First-principles data

In experiments on O5V3 (P2/c), the formation enthalpy is -1942.7 kJ/mol, or -2.5168 eV/atom (298 K). Calculations on O5V3 (P-1, no. 2) with r²SCAN+U yield a formation enthalpy of -2.52 eV per atom.
With PBE0, we obtain for MgCdHg2Se4 (I-42m) (+0.8% uniaxial strain along [100]) a theoretical direct gap E_g,dir of 1.686 eV, an E_strain of 0.153 meV per atom and a uniaxial normal stress (compression negative) of 0.220 GPa.
Calculations on Y5Si3 on 3C-SiC(110) with r²SCAN with HSE06 band edges (remark: this method failed its lab check) yield a Φ_Bn of 0.40 eV and a Φ_Bp of 1.82 eV.
With r²SCAN+rVV10, we obtain for a tetragonal Ti5Si4(001)/cubic RuAl(100) stack an interfacial work of separation of 6.23 J m-2, a closest atomic contact across the interface of 2.39 Å and a contact potential difference Φ(Ti5Si4) − Φ(RuAl) of -0.84 eV.
With r²SCAN+rVV10, we obtain for La2STe2 (Cmc2_1, no. 36) (at a temperature of 600 K) a lattice thermal conductivity (κ_l) along [100] of 1.1 W/(m·K), a κ_L,b of 0.72 W/(m·K) and a lattice thermal conductivity along the c axis of 0.87 W/(m·K).
With mBEEF, we obtain for Ag2AuTlTiSe4 (P-42m) a formation enthalpy of -0.53 eV per atom.
Calculations on the (001) surface of YRh2Ge2 (I4/mmm) (ending in Y over Ge) with r2SCAN yield a work function of 2.74 eV.
Calculations on CuPt2S4 (P2/m) with HSE06 with spin–orbit coupling yield a 600 K conductivity-to-relaxation-time ratio (undoped) of 0.00049 ×10¹⁸ per Ω m s and a 900 K conductivity-to-relaxation-time ratio (undoped) of 0.027 ×10¹⁸ per Ω m s.
In the lab, O3PbSr (Pnma) shows a density of 7.79 g/cm³ (orthorhombic distorted perovskite). With r2SCAN, we obtain for orthorhombic O3PbSr a mass density of 7.71 g cm⁻³, an energy above the convex hull of competing phases of -23 meV per atom and an atomization energy per atom of 4.56 eV per atom.
With r2SCAN, we obtain for Sr2AgF6 (Cmce) (remark: without LO-TO splitting) a highest Γ-point phonon frequency of 448 1/cm.
With r2SCAN, we obtain for IrNiSi4Y2 (Amm2, no. 38) a Fermi-level DOS projected onto Y 4d orbitals (per eV per Y atom) of 0.50, a Fermi-level DOS projected onto Ni 3d orbitals (per eV per Ni atom) of 0.32, a Fermi-level DOS projected onto Ir 5d orbitals (per eV per Ir atom) of 0.31 and a Fermi-level DOS projected onto Si 3p orbitals (per eV per Si atom) of 0.23.
Calculations on ErMn2Si2 (I4/mmm, no. 139) with r2SCAN yield a formation enthalpy of -0.64 eV per atom.
With HSE06, we obtain for Br4Rb2Yb (I4/mmm, no. 139) a theoretical minimum direct band gap of 2.66 eV, a theoretical band gap including spin-orbit coupling of 2.04 eV and a theoretical min. direct gap (incl. SOC) of 2.04 eV.
With rev-vdW-DF2, we obtain for H3Sb (Ama2, no. 40) a unit cell dimension c of 5.417 Å, a mass density of 2.942 g cm⁻³ and an average nearest-neighbor distance ⟨d_NN⟩ of 1.749 Å.
With r2SCAN, we obtain for AsO8P2Rb (P-3, no. 147) a first-neighbor distance r(P–O) of 1.48 Å, a first-neighbor distance r(As–O) of 1.81 Å and a first-neighbor distance r(Rb–O) of 2.97 Å.
Calculations on AlAsSeZn (R3m, no. 160) with Boltzmann equation in r²SCAN yield a r2SCAN BTE coherent share of κ_lat at room temperature of 0.32 %, a lattice thermal conductivity anisotropy ratio κ_max/κ_min at room temperature (BTE, r2SCAN) of 1.21, a lattice contribution to the thermal conductivity along the least conducting axis at room temperature, calculated by solving the BTE with the r²SCAN functional of 15.95 W/(m·K), a mean fractional phonon linewidth at room temperature from r²SCAN Boltzmann transport calculations of 0.68 %, an average lattice thermal conductivity at room temperature from the Boltzmann transport equation with r2SCAN of 18.17 W/(m·K) and an average lattice thermal conductivity at room temperature for a grain size of 20 nm (r2SCAN) of 4.38 W/(m·K).